Calculated properties

| Crystal | Space group | Theory | Cell volume (Z = 2) [Å³] | Volume per atom [Å³] |
|---|---|---|---|---|
| Hf2ZrSe6 | Immm | PBEsol | 404.0 | 22.44 |